* F-43m AlSb(110) on R3m GeTe(11-20): r2SCAN+rVV10 with HSE06 band edges conduction band discontinuity ΔE_c (positive if higher in AlSb) 0.547 eV